First-principles data

We ran LDA on MoWCr4 (F-43m) (1 + 1 superlattice) and found that its calculated band gap Eg is 0.00 eV.
When P-4m2 Si3Ge(110) [diamond structure (100)] on Pm-3m PbTiO3(100) is calculated with r2SCAN+rVV10, the separation work is 1.66 J/m^2, the shortest film–substrate distance is 1.64 Å and the interfacial dipole shift is 0.742 eV.
When CuCs3Ge4 (Pmmn) is calculated with LDA (remark: doubtful), the hole conductivity effective mass (directional harmonic mean) is 0.467 mₑ.
When electrons in LiCaGaF6 (P-31c) is calculated with r2SCAN + spin-orbit coupling, the thermoelectric power at 900 K and a carrier density of 1e+18 cm⁻³ is -575 μV/K, the thermoelectric power at 900 K and a carrier density of 1e+19 cm⁻³ is -378 μV/K and the thermoelectric power at 900 K and a carrier density of 1e+20 cm⁻³ is -192 μV/K.
When Cd2As2Te (P222_1) is calculated with r2SCAN, the r2SCAN-calculated ε_inf is 10.08.
We ran r2SCAN+rVV10 on amorphous 52.7B2O3·35.1SiO2·12.2CaO (remark: a learned potential made the glass) and found that its harmonic specific heat at 500 K is 1.11 J/g·K and its harmonic specific heat at 600 K is 1.20 J/g·K.
When SnInAu14 (P4/mmm) is calculated with r2SCAN, the bare Drude plasma energy is 7.05 eV, the minimum unscreened plasma energy over polarizations is 6.75 eV, the negative of the ratio of the real to the imaginary part of the permittivity at 633 nm is 1.5, the opaque-surface solar absorptance α_sol is 22 %, the T_vis of a 10 nm film is 40 % and the width of the hyperbolic region is 0.00 eV.
We ran PBEsol+D3(BJ) on C3H20N4O10 (Fmm2) (remark: doubtful: it includes the strain energy of another functional's geometry) and found that its formation energy per atom is -0.99 eV per atom.
We ran r2SCAN+rVV10 on Na3PTe4 (I-43m) and found that its formation energy per atom is -0.61 eV per atom.
We ran PET-OMAD-S (machine-learned potential) on YNaAs2O7 (C2) (-1% uniaxial strain along [100]) and found that its cell volume per atom is 14.6 A^3/atom.
We ran r2SCAN on AlRu2Sc6 (Immm) and found that its Sc–Ru nearest-neighbor distance is 2.54 Å, its Ru–Al nearest-neighbor distance is 2.81 Å and its Sc–Al nearest-neighbor distance is 2.95 Å.
We ran r2SCAN+rVV10 on CrSi2-type NbGe2 (0001) grown on tetragonal Sn (110) and found that its separation work is 1.89 J/m^2, its shortest film–substrate distance is 2.72 Å and its contact potential is -0.39 eV.